Computed values

Crystal, Space group, Functional, Remark, Result
BaSrAg2S2Se, "Cm, monoclinic", DFT (r2SCAN), -, volume of the conventional unit cell 377.5 Å³; number of formula units Z 2; volume per atom 26.97 Å³
O, Cmme, HSE06+D3(BJ), doubtful: it relaxed to a cell whose proportions differ from the given one's by over 8%, volume of the conventional unit cell 100.3 Å³; number of atoms in the cell 8; volume per atom 12.54 Å³
scrutinyite (lead dioxide), -, SevenNet-0 (machine-learned potential), -, volume of the conventional unit cell (Z = 4) 173.5 Å³
Nb2Ag, "I4/mcm, tetragonal", r2SCAN+D3(BJ)-ATM, -, volume of the conventional unit cell 216.8 Å³; number of atoms in the cell 12
CaCdPH, "P6_3mc, hexagonal", hybrid DFT (HSE06), -, volume of the conventional unit cell 153.4 Å³; number of formula units Z 2
ScZr2AgCu2Al3, "Amm2, orthorhombic", hybrid DFT (HSE06), -, volume of the conventional unit cell 313.3 Å³; number of formula units Z 2; volume per atom 17.40 Å³
In4AuCu, "I422, tetragonal", PET-MAD-S 1.6 (machine-learned potential), -, volume of the conventional unit cell (Z = 2) 251.1 Å³
LaInSe2, "R-3m, rhombohedral", DFT-PBEsol, -, "volume of the conventional unit cell (hexagonal axes, 12 atoms) 363.4 Å³"
ordered Ta0.25Nb0.75Zn, "I4mm, tetragonal", DFT-PBEsol, -, volume of the conventional unit cell 260.4 Å³; number of atoms in the cell 16
RbMg4As3, "P4/mmm, tetragonal", DFT-PBEsol, -, volume of the conventional unit cell (Z = 1) 205.0 Å³
Ni2AlB2, "Cmmm, orthorhombic", DFT (r2SCAN), -, volume of the conventional unit cell 91.40 Å³; number of atoms in the cell 10
TaPt2Se4Te2, C2/m, optPBE-vdW, -, volume of the conventional unit cell 464.2 Å³; number of formula units Z 2; volume per atom 25.79 Å³
KVWBr6, "P312, trigonal", r2SCAN+rVV10, -, volume of the conventional unit cell (Z = 1) 279.0 Å³
BaLaNO, "R3m, rhombohedral", r2SCAN+rVV10, -, "volume of the conventional unit cell (hexagonal axes, 12 atoms) 236.6 Å³; volume per atom 19.72 Å³"
Ba3YWAs5, "P-1, triclinic", DFT (r2SCAN), -, volume of the conventional unit cell 629.0 Å³; number of atoms in the cell 20; volume per atom 31.45 Å³
Ta4Co5Si3, C2/m, DFT (r2SCAN), -, volume of the conventional unit cell (Z = 2) 302.9 Å³
Mo, Im-3m, DFT-PBE, -, volume of the conventional unit cell 31.59 Å³; number of atoms in the cell 2
SrAu2Zn, "Pnma, orthorhombic", DFT (r2SCAN), -, volume of the conventional unit cell (Z = 4) 349.0 Å³; volume per atom 21.81 Å³
Hf2NbSe2Te4, "P3m1, trigonal", HSE06+D3(BJ), -, volume of the conventional unit cell (Z = 1) 225.4 Å³
HfNF, "F-43m, cubic", DFT-PBEsol, -, volume of the conventional unit cell (Z = 4) 134.3 Å³
HfZrO4, Pc, DFT-PBEsol, -, volume of the conventional unit cell 132.7 Å³; number of atoms in the cell 12; volume per atom 11.06 Å³
calcium orthovanadate, "C2/m, monoclinic", hybrid DFT (HSE06), -, volume of the conventional unit cell 340.6 Å³; number of formula units Z 2
RbLiO2, P63/mmc, DFT (LDA), -, volume of the conventional unit cell (8 atoms) 105.4 Å³
Pd6Pt2ZnCd3, "I4mm, tetragonal", HSEsol, -, volume of the conventional unit cell 367.1 Å³; number of atoms in the cell 24; volume per atom 15.30 Å³